First-principles data

With r²SCAN+U shifted to the HSE06 gap, we obtain for triclinic MnFe2(PO4)2·2H2O (space group P-1) a n (λ = 589 nm, E at 32° to b) of 1.73, a refractive index at 589 nm for light polarized at 43° to a of 1.75 and a n (λ = 589 nm, E at 61° to b) of 1.76.